First-principles data

Sr3Ag2 (R-3) / r²SCAN / electrical resistivity of a square nanowire 8 nm wide at 300 K (r2SCAN, with any SOC correction): 54.3 μΩ·cm / Drude momentum relaxation time of electrons at 300 K in r2SCAN, with any spin-orbit coupling correction included: 19.1 fs / electrical resistivity due to phonon scattering at 77 K in the Ziman approximation, using r2SCAN with any correction for spin-orbit interaction: 9.53 μΩ·cm / ω<sub>p</sub> (r2SCAN + SOC correction, if any): 2.48 eV / r2SCAN phonon-limited temperature coefficient of resistivity α at 300 K with any correction for spin-orbit coupling: 0.339 % per K / maximum-to-minimum directional resistivity ratio from r2SCAN with any spin-orbit coupling correction: 1.60